Calculated properties

formula	symmetry	theory	remark	total spin moment per formula unit [μB]
CrCsS₂O₈	P321	PBE+U	-	0.00
WNi4	I4/m	DFT (r2SCAN)	-	0.00
ZrMg₄Sc	Pmmm	DFT (r2SCAN)	-	1.0
TiWHf₂O₈	C222	hybrid DFT (HSE06)	another spin order may be lower	2.00
Mn2FeGe	P4/mmm	DFT (LDA)	other calculations of this phase find no net moment	5.62
CaNiGa9	P63/mmc	DFT-PBE	-	0.00
NpF₄	I4₁/amd	hybrid DFT (HSE06)	another spin order may be lower	3.0
OsLaO₄	C2/c	DFT (r2SCAN)	-	0.00
η-Ta2N3	Pnma	DFT (r2SCAN)	-	0.00
ZnCl₂	P3̄m1	r2SCAN+rVV10	-	0.00
Na₂RbB₃O₆	Cc	DFT (r2SCAN)	-	0.00
HfCuF₂	P4̄	DFT (r2SCAN)	the magnetic order is undecided	0.19